Computed values

According to r²SCAN, BaSrSnO4 [Cmcm] has an energy above the hull (EAH) of 18 meV/atom, a cohesive energy (E_coh) of 5.25 eV atom⁻¹, a calculated density of 6.17 g/cm³ and a DFT+SOC formation energy of -2.606 eV atom⁻¹.

According to r²SCAN, the cesium palladium cadmium hydride Cs2PdCdH6 [No. 225] has an energy above the hull (EAH) of 79 meV/atom, a cohesive energy (E_coh) of 2.24 eV atom⁻¹ and a calculated density of 4.45 g/cm³.

According to r²SCAN, the lutetium ruthenium oxide LuRuO4 [No. 14] has an energy above the hull (EAH) of 0.0 meV/atom, a cohesive energy (E_coh) of 5.94 eV atom⁻¹ and a calculated density of 8.11 g/cm³.

According to r2SCAN+rVV10, C5H15NO7P2 [No. 2] has an energy above the hull (EAH) of 106 meV/atom, a cohesive energy (E_coh) of 4.33 eV atom⁻¹ and a calculated density of 1.72 g/cm³.

According to r²SCAN, Ca4AsNSe [No. 107] has an energy above the hull (EAH) of 34 meV/atom, a cohesive energy (E_coh) of 4.20 eV atom⁻¹ and a calculated density of 3.35 g/cm³.

At the r2SCAN+rVV10 level, the potassium sodium rhenium chloride KNaReCl6 [No. 163] shows an energy above the hull (EAH) of 45 meV/atom, a cohesive energy (E_coh) of 3.51 eV atom⁻¹, a calculated density of 3.05 g/cm³ and a DFT+SOC formation energy of -1.514 eV atom⁻¹.

According to r²SCAN, the sodium tin sulfide Na6Sn2S7 [No. 15] has an energy above the hull (EAH) of 17 meV/atom, a cohesive energy (E_coh) of 3.33 eV atom⁻¹, a calculated density of 2.69 g/cm³ and a DFT+SOC formation energy of -1.085 eV atom⁻¹.

According to r2SCAN+rVV10, Cd3PI2Cl [No. 6] has an energy above the hull (EAH) of 44 meV/atom, a cohesive energy (E_coh) of 2.30 eV atom⁻¹, a calculated density of 4.68 g/cm³ and a DFT+SOC formation energy of -0.616 eV atom⁻¹.

At the r2SCAN+U level, NaFeAmWO6 [P21] shows an energy above the hull (EAH) of 7 meV/atom and a calculated density of 8.32 g/cm³.

At the r²SCAN level, CaCeO2Te [No. 107] shows an energy above the hull (EAH) of 24 meV/atom, a cohesive energy (E_coh) of 5.78 eV atom⁻¹, a calculated density of 5.66 g/cm³ and a DFT+SOC formation energy of -2.979 eV atom⁻¹.

According to r²SCAN, Na3SeF [Pm-3m] has an energy above the hull (EAH) of 17 meV/atom, a cohesive energy (E_coh) of 3.25 eV atom⁻¹ and a calculated density of 3.09 g/cm³.

According to r²SCAN, Rb2LiAsO4 [No. 36] has an energy above the hull (EAH) of 0.0 meV/atom, a cohesive energy (E_coh) of 4.11 eV atom⁻¹ and a calculated density of 3.93 g/cm³.

According to r2SCAN+rVV10, Rb3NaPu2Se6 [C2/m] has an energy above the hull (EAH) of 0.0 meV/atom, a cohesive energy (E_coh) of 3.85 eV atom⁻¹, a calculated density of 5.56 g/cm³ and a DFT+SOC formation energy of -1.596 eV atom⁻¹.

At the r2SCAN+rVV10 level, the thallium magnesium uranium selenide Tl2MgUSe4 [No. 10] shows an energy above the hull (EAH) of 18 meV/atom, a cohesive energy (E_coh) of 4.04 eV atom⁻¹, a calculated density of 7.42 g/cm³ and a DFT+SOC formation energy of -1.087 eV atom⁻¹.

According to r2SCAN+U+rVV10, Ni2I3Br [No. 12] has an energy above the hull (EAH) of 12 meV/atom, a calculated density of 5.58 g/cm³ and a DFT+SOC formation energy of -0.353 eV atom⁻¹.

According to r²SCAN, the rubidium potassium holmium fluoride Rb2KHoF6 [No. 14] (remark: 4f levels left out) has an energy above the hull (EAH) of 0.0 meV/atom and a calculated density of 4.14 g/cm³.